(10-10) hexagonal Nb3S4 surface (P6_3/m) by BEEF-vdW, on RPBE's structures -> adsorption energy of H by BEEF-vdW -0.86 eV, adsorption energy of CO by BEEF-vdW -1.97 eV, adsorption energy of H less that of CO by BEEF-vdW 1.10 eV
YZr4N4 (C2/m), (31-2) surface, slab: large by BEEF-vdW, on RPBE's structures -> adsorption energy of H by BEEF-vdW -0.66 eV